Calculated properties

KHI₂ (space group R-3m, no. 166) was studied in r²SCAN+D3(BJ), where its heat of formation equals -1.00 eV atom⁻¹.